DFT results

| compound | space group | system | functional | paramagnet's gap in DMFT's optics [eV] | reflectance at 5000 nm by DMFT [%] | absorption coefficient at 5000 nm by DMFT [per μm] | weight of the conductivity under 0.5 eV by DMFT, as a share of the bands' [%] | solar absorptance of a flat surface by DMFT [%] | daylight transmittance of a metal's 10 nm film by DMFT [%] |
|---|---|---|---|---|---|---|---|---|---|
| Cs5Co9ZnAs10 | I-4 | double counting: fixed, bands: r2scan, kelvin: 600, wavelength: 5000 | r2SCAN+DMFT at 600 K with no U on the anions and a fixed double counting | 0.0 | 74 | 24.0 | 100 | 59 | 55 |